Simulation summary

InAlO2 (space group R-3m); r²SCAN; cell volume V (hexagonal axes, 12 atoms) 140.5 Å³; volume per atom 11.71 Å³
Zn2CuAg12 (space group Immm); r²SCAN; cell volume V (Z = 2) 494.9 Å³
CaCuP3 (space group P212121); r²SCAN; unit-cell volume 375.6 Å³; number of formula units Z 4; volume per atom 18.78 Å³
Na5Ag3Se4 (space group P-43m); PET-MAD-S 1.6 (machine-learned potential); conventional cell volume (Z = 1) 284.4 Å³